DFT results

Compound  Symmetry  Case  Method  Calculated energy gap [eV]
monoclinic Bi2InO4F  #12  biaxial ε∥ = -0.8%, (001) plane  GGA-PBEsol  2.22
hexagonal Sc6RuSe2  #189  -  WC  0.00
orthorhombic ruthenium dinitride (RuN2)  #58  uniaxial ε_[001] = +4.5%, ε⊥ = 0  HSE12s  0.00
orthorhombic magnesium rubidium phosphate (RbMgPO4)  #33  -  HSE  6.29
tetragonal Ti4IrBi2  #140  -  r²SCAN  0.00
monoclinic Ge2Te5  #12  +3.6% [100]/[010] shear strain  GGA-PBEsol  0.00
tetragonal LaRu2SiAs  #107  biaxial ε∥ = +1%, (001) plane  r²SCAN  0.00
rhombohedral Cd3Hg2Se5  #160  +1% biaxial strain parallel to (10-10), zero out-of-plane strain  CAM-B3LYP+SOC  2.68